Simulation summary

cubic nickel(II) chromite / r²SCAN0 / orientation-averaged shear modulus G 71.2 GPa / E (polycrystalline average) 192 GPa / polycrystalline Poisson's ratio ν 0.348 / stiffness matrix element C11 276 GPa / stiffness matrix element C12 179 GPa / stiffness matrix element C13 179 GPa; vs observed: C11 252 GPa (spinel), C12 140 GPa (spinel)